Within r2SCAN, Ba2NiIrO6 (space group R-3m) is found to have a density of 7.64 g/cm³, an energy above competing phases of 10 meV/atom and a cohesive energy of 5.21 eV/atom. Cs2Np2F13 (space group P-3) was studied in r2SCAN, where its density equals 4.98 g/cm³, its energy above competing phases equals 97 meV/atom, its cohesive energy equals 4.57 eV/atom and its states at Fermi level equals 0.62 per eV per atom. BaGaH5 (space group P63mc) was studied in r2SCAN, where its density equals 4.07 g/cm³ and its cohesive energy equals 2.68 eV/atom. Within r²SCAN+rVV10, Tl2ThCl6 (space group C2/c) is found to have a density of 5.74 g/cm³, an energy above competing phases of -46 meV/atom and a cohesive energy of 4.13 eV/atom. Within r2SCAN, YInO3 (space group R3c) is found to have a density of 6.15 g/cm³ and a cohesive energy of 5.82 eV/atom. Within r2SCAN, barite-type BaMnO4 is found to have a density of 4.71 g/cm³, an energy above competing phases of 31 meV/atom, a cohesive energy of 4.95 eV/atom and a states at Fermi level of 0.45 per eV per atom. Experimentally, it has a density of 4.85 g/cm³ (298 K). K2MnCl6 (space group Fm-3m) was studied in r²SCAN+rVV10, where its density equals 2.63 g/cm³, its energy above competing phases equals -86 meV/atom and its cohesive energy equals 3.25 eV/atom. When it is measured, the density is 2.56 g/cm³ (K2PtCl6 type, powder, X-ray density). Sr2CrNpO6 (space group I4/m) was studied in r²SCAN+U, where its density equals 6.94 g/cm³. Within r2SCAN, Rh3Be4 (space group R-3m) is found to have a density of 7.85 g/cm³, an energy above competing phases of 157 meV/atom, a cohesive energy of 4.99 eV/atom and a states at Fermi level of 0.36 per eV per atom. TlCl (space group Fm-3m) was studied in r2SCAN, where its density equals 5.98 g/cm³ and its cohesive energy equals 2.86 eV/atom. As measured, it has a density of 6.37 g/cm³ (NaCl structure). As measured, TlCl (Pm-3m) has a cohesive energy of 508 kJ/mol, or 2.63 eV per atom (heats of formation). Within r2SCAN, Cs2NaAgF6 (space group Fm-3m) is found to have a density of 4.90 g/cm³ and a cohesive energy of 3.43 eV/atom. Within r2SCAN, TlAgS (space group Pnma) is found to have a density of 7.84 g/cm³ and a cohesive energy of 2.92 eV/atom. Al2InAs3 (space group Cmc21) was studied in PBEsol, where its density equals 4.449 g/cm³, its mean distance to the nearest neighbour equals 2.484 Å, its lattice constant a equals 12.29 Å, its lattice constant b equals 7.098 Å, its lattice constant c equals 6.736 Å and its mean distance from In to its 4 nearest neighbours equals 2.634 Å. Within r²SCAN+rVV10, Rb2FeScO4 (space group Pc) is found to have a density of 3.88 g/cm³, an energy above competing phases of 66 meV/atom and a cohesive energy of 5.12 eV/atom. Si3ON3H (space group Pm) was studied in r2SCAN, where its density equals 2.20 g/cm³, its energy above competing phases equals 46 meV/atom and its cohesive energy equals 5.57 eV/atom. Within vdW-DF-cx, LaBr (space group P-3m1) is found to have a density of 4.85 g/cm³, an energy above competing phases of 226 meV/atom and a states at Fermi level of 0.27 per eV per atom. ZrNiPb half-Heusler was studied in r2SCAN, where its density equals 9.97 g/cm³, its energy above competing phases equals -121 meV/atom and its cohesive energy equals 4.89 eV/atom. LiMnO2 (space group P21/c) was studied in r²SCAN+U+rVV10, where its density equals 4.30 g/cm³. In experiments on LiMnO2 (orthorhombic, Pmmn), the density is 4.2 g/cm³. Zr4C3Se (space group R-3m) was studied in r2SCAN, where its density equals 6.70 g/cm³, its energy above competing phases equals 42 meV/atom, its cohesive energy equals 7.17 eV/atom and its states at Fermi level equals 0.21 per eV per atom. KGaSnO4 (space group Pmmn) was studied in r2SCAN, where its density equals 4.68 g/cm³, its energy above competing phases equals 22 meV/atom and its cohesive energy equals 4.56 eV/atom. double perovskite La2MgIrO6 was studied in r2SCAN, where its density equals 7.89 g/cm³, its energy above competing phases equals -18 meV/atom and its cohesive energy equals 6.15 eV/atom. Within r²SCAN+U, LiMnFeF6 (space group P312) is found to have a density of 3.79 g/cm³. Within r2SCAN, LiOH·H2O (space group C2/m) is found to have a density of 1.55 g/cm³, an energy above competing phases of -18 meV/atom and a cohesive energy of 3.74 eV/atom. When it is measured, the density is 1.51 g/cm³ (293 K). Within r2SCAN, vacancy-ordered double perovskite Cs2SnBr6 is found to have a density of 4.33 g/cm³, an energy above competing phases of -74 meV/atom and a cohesive energy of 2.85 eV/atom. Within r²SCAN+D4, (CH3N2S)(SCN) (space group P1) is found to have a density of 1.56 g/cm³ and an energy above competing phases of 317 meV/atom. Within r²SCAN+U, MnO (space group Cmc21) is found to have a density of 4.45 g/cm³ and an energy above competing phases of -59 meV/atom. Experimentally, MnO (Fm-3m) has a density of 5.39 g/cm³ (single crystal, 298 K). Within r²SCAN+U+rVV10, CuFeBr4 (space group P-42c) is found to have a density of 4.38 g/cm³ and an energy above competing phases of 69 meV/atom. Within r²SCAN+rVV10, Na2Ca3Pd8Pb3 (space group Pm-3m) is found to have a density of 8.83 g/cm³, a cohesive energy of 3.79 eV/atom and a states at Fermi level of 0.467 per eV per atom. Within r2SCAN, VOs (space group Pm-3m) is found to have a density of 14.69 g/cm³, a cohesive energy of 6.72 eV/atom and a states at Fermi level of 0.76 per eV per atom. Within r2SCAN, KRu2O5(OH) (space group Cc) is found to have a density of 4.21 g/cm³ and a cohesive energy of 4.51 eV/atom. Within PBE, CeTlPb (space group P63/mmc) is found to have a density of 10.11 g/cm³, an energy above competing phases of 164 meV/atom, a cohesive energy of 3.28 eV/atom and a states at Fermi level of 2.75 per eV per atom. NiSi (space group P-62m) was studied in r2SCAN, where its density equals 5.70 g/cm³, its cohesive energy equals 4.99 eV/atom and its states at Fermi level equals 0.423 per eV per atom. When NiSi (Pnma) is measured, the density is 5.92 g/cm³.